Calculated properties

compound  space group  case  functional  remark  result
Ca2AgO3  C2/m  -  r2SCAN  -  total magnetic moment per atom 0.00 μB per atom
Mn2Pd3Ni  C2/m  -2.4% uniaxial strain along [010]  optPBE-vdW  -  average volume per atom 14.4 Å³ per atom
ZrRuBr6  P31m  -  rVV10  -  compression modulus 18 GPa
thortveitite-type Cd2V2O7  -  -  PET-OMAD-S (machine-learned potential)  -  min. optical phonon freq. at Γ (imag. as negative) 78.29 1/cm
CaB4S7  Pmn2_1  S-on-B antisite defect (S_B), on the 4b lattice site at 0.12, 0.67, 0.37  DD-RSH-CAM  further charges may be stable  (-/3-) defect level above the top of the valence band 3.22 eV; (-/3-) defect level below the bottom of the conduction band 0.96 eV
GaGeSb  P-3m1  -  r²SCAN+rVV10  -  total magnetic moment per atom 0.00 μB per atom
C24H32Cl12N6O2Pd3  P-1  -  r²SCAN+rVV10  -  mean Bader atomic volume of nitrogen 12.6 Å³; mean Bader atomic volume of hydrogen 4.4 Å³; mean Bader atomic volume of palladium 19.2 Å³; mean Bader atomic volume of carbon 9.5 Å³; mean Bader atomic volume of oxygen 15.3 Å³; mean Bader atomic volume of chlorine 29.8 Å³
Cu6MnWSe8  P-4m2  -  HSE06  -  computed band gap in one spin channel 1.63 eV
Pd9Au2Zn  P4/mmm  -  r2SCAN  -  ε2 at 0.5 eV excluding the intraband (Drude) term 72; ε2 at 0.75 eV excluding the intraband (Drude) term 47; ε2 at 1 eV excluding the intraband (Drude) term 33; ε2 at 1.25 eV excluding the intraband (Drude) term 29; ε2 at 1.5 eV excluding the intraband (Drude) term 23; ε2 at 2 eV excluding the intraband (Drude) term 17
K3Ag3Sb2  R-3m  -  r²SCAN+rVV10  -  E_hull 0.0 meV/atom; cohesive energy Ec 2.63 eV atom⁻¹; ρ_calc 4.72 g/cc; formation energy with SOC -0.397 eV atom⁻¹
La3SiSb  Cmmm  -  r²SCAN+rVV10  -  D(EF) with spin-orbit interaction 0.45 per eV per atom
BaLa2Mg  P4mm  -  r2SCAN  -  plasma frequency 2.55 eV; √⟨v_F²⟩ 3.35 ×10⁵ m/s; resistivity–mean free path product (ρλ) 26.7 ×10⁻¹⁶ Ω m²; lowest plasma frequency ωp 2.41 eV; highest plasma frequency ωp in any direction 2.61 eV; resistivity × MFP along the best axis 24.8 ×10⁻¹⁶ Ω m²
La2IrIn8  P4/mmm  under uniaxial strain of +2% in the [110] direction, other dimensions fixed  PET-MAD-S 1.6 (machine-learned potential)  -  energy relative to the unstrained structure 2.898 meV/atom; tension-positive uniaxial stress 1.849 GPa
LaYO2(CN2)  P3m1  at 300 kelvin  r2SCAN  -  intragrain lattice thermal conductivity along a for a grain size of 100 nm 4.7 W/m-K; κL along b in a single 100 nm grain 4.7 W/m-K; c-axis lattice thermal conductivity of a single 100 nm grain 2.6 W/m-K
Na2W2O5N  P4/mmm  -  r2SCAN  -  ρ_calc 7.23 g/cc; energy relative to competing phases 40 meV/atom; cohesive energy Ec 5.72 eV atom⁻¹; N(EF) 0.15 per eV per atom
IrAuZn2  Cmmm  -  r2SCAN  -  ρ × λ (worst axis) 22.8 ×10⁻¹⁶ Ω m²
Sc3BC3  C2/m  -  r2SCAN  -  compression modulus 143 GPa
MoNi3–Ge(001) interface  -  -  r2SCAN  -  specific interface energy γi 0.59 J m-2
NaGaSi3O8  P-1  -  r²SCAN+SOC  -  energy separation of the spin-split valence bands 0.00 meV; spin-splitting coefficient αVB 0.00 eV Å; spin-splitting energy ΔE (CB) 0.00 meV; conduction-band spin-splitting coefficient α 0.00 eV Å
LaRh6Sn4  P-6m2  -  r2SCAN  -  plasma frequency 3.19 eV; √⟨v_F²⟩ 4.40 ×10⁵ m/s; resistivity–mean free path product (ρλ) 22.3 ×10⁻¹⁶ Ω m²; lowest plasma frequency ωp 3.15 eV; highest plasma frequency ωp in any direction 3.28 eV; resistivity × MFP along the best axis 22.1 ×10⁻¹⁶ Ω m²
C12H10Br2O6  P2_1/c  -  r²SCAN+rVV10 shifted to the HSE06 gap  -  refractive index along the a axis at 589 nm 1.68; index of refraction along b at a wavelength of 589 nm 1.70; refractive index n for 589 nm light polarised normal to (001) 2.13
CuSc2(P2O7)2  P2_1/c  -  r2SCAN  -  electron DOS mass mde 12 m_0; effective density of states in the conduction band at 300 K 9.8e+20 cm^-3; spacing of the two lowest conduction bands in the spin channel of the CBM 0.00 eV; energy separation to the opposite-spin conduction band minimum 3.19 eV; effective hole mass 7.9 m_0; DOS effective mass m*_DOS (holes) 3.7 m_0
Sr3LaP3  P2_13  -  r²SCAN+rVV10  -  minimum lanthanum–phosphorus bond distance d_min 2.92 Å; minimum strontium–phosphorus bond distance d_min 3.02 Å
In3Al2PSb4  C2  +3% biaxial strain in the (001) plane  SCAN  doubtful: the gap is so narrow that the bands may be inverted  harmonic mean of the directional hole effective masses 0.054 m_0
CuHg2AlS4  I-4  -  r2SCAN  -  lattice contribution to the thermal conductivity along a at 300 K (Boltzmann transport, r2SCAN functional) 0.85 W/m-K; lattice contribution to the thermal conductivity along b at 300 K (Boltzmann transport, r2SCAN meta-GGA) 0.85 W/m-K; c-axis κ_lat at 300 K from first-principles Boltzmann transport (r²SCAN) 0.87 W/m-K; MFP below which phonons contribute 50% of κ_lat at 300 K (r²SCAN, BTE) 37.1 nm; direction-averaged phonon thermal conductivity of the isotopically pure crystal at 300 K from the Boltzmann transport equation with r2SCAN 0.86 W/m-K; four-phonon scattering fraction for heat-carrying modes at 300 K from the Boltzmann transport equation with r2SCAN 40.1 %
InGaZnO4  P2/m  Ga–vacancy defect pair (Ga_Zn–Vac_In), atomically ordered alloy  HSE06  the host may rearrange around Ga_Zn–v_In(+1); Ga_Zn–v_In can rearrange into a lower defect  (+/-) defect level above the top of the valence band 1.00 eV; (+/-) defect level below the bottom of the conduction band 1.98 eV
CoNiP6  C2/m  spin-orbit: if heavy  anisotropic Eliashberg theory in r²SCAN  -  anisotropic Eliashberg Tc (r2SCAN, with any spin-orbit correction) 3.2 K
FeNb2O6  Pbcn  O vacancy migration, ion charge: -2, path: the easiest that leads in all three directions  r²SCAN+U on a learned potential's paths  -  energy barrier for 3D migration 1.53 eV
half-Heusler YPtSb(100)/B1 MgO(100) stack  -  -  r²SCAN+rVV10  -  work of interfacial separation 0.68 J m-2; shortest distance across the interface 2.28 Å; interface dipole 1.20 eV
I-42d AgAlSe2(101) on R-3m NaRhO2(10-14)  -  -  r²SCAN+rVV10  -  work of interfacial separation 1.40 J m-2; shortest distance across the interface 1.79 Å; interface dipole 1.54 eV
Y3VPd12  P4/mmm  -  r2SCAN  -  average Y Bader charge 1.73 e; average V Bader charge 1.28 e; average Pd Bader charge -0.54 e
Hf2FeAl3  R-3m  -  r2SCAN  -  computed Eg 0.00 eV